DFT results

| formula | symmetry | case | functional | remark | result |
|---|---|---|---|---|---|
| MgZn4HgO6 | C2, #5 | - | r²SCAN | - | m_e* 0.20 m_0 |
| Hf2CrN3 | Immm | - | PBEsol+DMFT | - | largest persistent d-electron local moment in the paramagnet 2.376 μ_B; max. d-shell μ_inst 2.799 μ_B |
| Sb2SeS2 | Pnma, #62 | - | r2SCAN+SOC | The undoped crystal's own electrons and holes change the coefficient by 10 μV/K or more up to 10¹⁸ per cm³ at 600 K and up to 10¹⁹ at 900 K, and the second set's often at heavier doping and lower temperature too. Those values, of which some even have their sign reversed, hang on the gap, and on giving electrons and holes the same relaxation time. r2SCAN usually makes a gap too narrow. HSE06 gives these bands a gap of 0.73 eV | undoped conductivity σ divided by scattering time τ at 300 K 0.00011 ×10¹⁸ per Ω m s; undoped conductivity σ divided by scattering time τ at 600 K 0.059 ×10¹⁸ per Ω m s; undoped conductivity σ divided by scattering time τ at 900 K 0.65 ×10¹⁸ per Ω m s |
| Ba8Zr3Sb4O24 | I4/mmm, #139 | T = 300 K | r²SCAN | - | frequency at 50% cumulative lattice thermal conductivity 52 cm⁻¹; frequency at 90% cumulative lattice thermal conductivity 190 cm⁻¹ |
| CaBiF6 | P-3 | - | r²SCAN | - | DOS within ~0.4 eV of E_F 0.852 states/eV per atom |
| Ca4Ta2O9 | P21/c, #14 | tungsten-for-tantalum substitution, 4e (0.33, 0.51, 0.16) | HSE06 | - | (+/0) defect level above the top of the valence band 3.97 eV; (+/0) defect level below the bottom of the conduction band 1.61 eV; (0/−) defect level above the top of the valence band 4.60 eV; (0/−) defect level below the bottom of the conduction band 0.98 eV; (−/2−) defect level above the top of the valence band 5.10 eV; (−/2−) defect level below the bottom of the conduction band 0.48 eV |
| YMg7Zn5 | Imm2, #44 | - | r²SCAN | - | unscreened plasma energy of the conduction electrons 4.70 eV; minimum unscreened plasma energy over polarizations 4.00 eV; lowest bulk plasmon energy 11.80 eV; Q_LSP (−ε′/ε″) at 633 nm 0.72; solar absorptance α_s (opaque) 26 %; visible light transmittance of a 10 nm film 14 % |
| ordered CuGaTe1.5S0.5 | C2, #5 | - | r2SCAN, on the structure from HSEsol | - | optical relative permittivity at the r²SCAN level 10.36 |
| SrPbTi2O6 | Amm2, #38 | - | Meep, on r2SCAN with the gap of HSE06 | - | flat-lens zone efficiency at λ = 633 nm 50.7 % |
| Sr2Ni5Zn5 | Pmmm, #47 | - | r²SCAN | - | C_abs/V of a small sphere in water (400–700 nm) 23 μm²/μm³; C_abs/V of a small sphere in water (700–1350 nm) 4.7 μm²/μm³ |
| crystalline Mo3Pt/amorphous Al2O3, interfacial oxygen 2 nm⁻² | - | - | r2SCAN with HSE06 band edges | a learned potential made the glass; doubtful | hole injection barrier 4.035 eV |
| KCrF3 | C2/m | - | r2SCAN+U shifted to the HSE06 gap | - | long-wavelength index of refraction 1.54; high-frequency relative permittivity 2.37; n at 589 nm 1.57; Δn (long-wavelength limit) 0.092; birefringence at 589 nm 0.125; Abbe number (ν_d) 20 |